CuAu₃GaAl in P2₁/m / DFT-r2SCAN / ε″ (interband, 3 eV): 10 / ε″ (interband, 5 eV): 4.8
CsBiMoO5 in P2/c / DFT-r2SCAN / ΔHf: -1.92 eV atom⁻¹
Cs3Na2LaBr9 in P-3m1 / r²SCAN+rVV10 / ΔHf: -1.86 eV atom⁻¹
Cs₂Mg₂PBi in P4mm / DFT-PBEsol / bulk modulus B0: 19 GPa